Computed values

Compound, Space group, Method, Reflectivity at 450 nm [%], Reflectivity at 550 nm [%], Reflectivity at 633 nm [%], Reflectivity at 650 nm [%]
tetragonal Pd3Ge, "I4/mcm, No. 140", r2SCAN meta-GGA, 56, 63, 62, 62
tetragonal HfTiMn2, "P4/mmm, No. 123", r2SCAN meta-GGA, 40, 37, 36, 36
orthorhombic Mg5Ir6Sn, "Cmmm, No. 65", r2SCAN meta-GGA, 48, 51, 47, 46
tetragonal SrPdAl, "P4/nmm, No. 129", r2SCAN meta-GGA, 51, 71, 74, 73
tetragonal Ba4PtGa4, "P42/nmc, No. 137", r2SCAN meta-GGA, 53, 53, 51, 51
monoclinic In3Ga2Sn2, "C2/m, No. 12", r2SCAN meta-GGA, 84, 84, 83, 83
orthorhombic NdGeSi, "Imma, No. 74", r2SCAN meta-GGA, 53, 58, 61, 61
tetragonal Fe2CoGaN, "P4/mmm, No. 123", r2SCAN meta-GGA, 46, 46, 44, 44
rhombohedral Li7Ba2, "R-3m, No. 166", r2SCAN meta-GGA, 73, 77, 80, 81
tetragonal Pd5TlTe, "P4/mmm, No. 123", r2SCAN meta-GGA, 57, 63, 66, 67
hexagonal Li2Sb, "P-62c, No. 190", r2SCAN meta-GGA, 40, 41, 41, 41
cubic Ti4Rh2N, "Fd-3m, No. 227", r2SCAN meta-GGA, 54, 49, 49, 50
Ca2MgIr3Ge4, P-4m2, r2SCAN meta-GGA, 46, 49, 63, 66
Hf3Zr3TiN8, R-3m, r2SCAN meta-GGA, 25, 17, 71, 73
monoclinic La3Ni2Ga4, "C2/m, No. 12", r2SCAN meta-GGA, 51, 53, 55, 55
tetragonal La2PdAu3Si4, "P-4m2, No. 115", r2SCAN meta-GGA, 51, 50, 49, 48
hexagonal WNiP, "P-62m, No. 189", r2SCAN meta-GGA, 48, 46, 48, 50
tetragonal LaNiRh2B, "P4/mmm, No. 123", r2SCAN meta-GGA, 48, 55, 58, 57
MgCu7, Fm-3m, r2SCAN meta-GGA, 51, 71, 79, 82
hexagonal Sn2TaNbSe4, "P-6m2, No. 187", r2SCAN meta-GGA, 37, 39, 45, 47
orthorhombic Cu3Ag, "Pmma, No. 51", r2SCAN meta-GGA, 56, 67, 76, 79
monoclinic CaPdAl11, "C2/m, No. 12", r2SCAN meta-GGA, 79, 78, 77, 78
tetragonal Fe2Ir3Zn, "P4/mmm, No. 123", r2SCAN meta-GGA, 56, 59, 55, 55
orthorhombic TiRh2Al8, "Immm, No. 71", r2SCAN meta-GGA, 50, 49, 51, 51
tetragonal Zn8Al, "I4/mmm, No. 139", r2SCAN meta-GGA, 84, 79, 77, 77
orthorhombic PdAgAu6, "Amm2, No. 38", r2SCAN meta-GGA, 52, 56, 66, 67
D019 WIr3, -, r2SCAN meta-GGA, 59, 57, 55, 55
rhombohedral Rb8PaO6, "R-3, No. 148", r²SCAN+rVV10, 14, 11, 8, 8
SrCa2AgN, P4/mmm, r²SCAN+rVV10, 34, 21, 18, 17
YNi2Ga3, Cmcm, r2SCAN meta-GGA, 48, 47, 50, 51
Ba4GeSeBr2, P2/m, r²SCAN+rVV10, 18, 22, 20, 20
orthorhombic Sm3Cu4Ge4, "Immm, No. 71", r2SCAN meta-GGA, 48, 45, 47, 48